Computed values

monoclinic Bi2K3TbTe6 (space group C2/m, no. 12) was studied in r2SCAN+rVV10, where its electron mass (along b) equals 0.31 m_e, its electron mass (along a) equals 0.32 m_e and its electron mass (normal to the ab plane) equals 8.2 m_e.
Within DFT-r2SCAN, orthorhombic Ru2Si3 is found to have an electron mass (along c) of 0.52 m_e, an electron mass (along b) of 2.4 m_e and an electron mass (along a) of 3.6 m_e. When it is measured, the electron mass is 3.9 m_e (orthorhombic, Hall mobility and Seebeck) and the electron mass is 3.9 m_e (orthorhombic, derived from temperature dependence of transport, Hall mobility and Seebeck).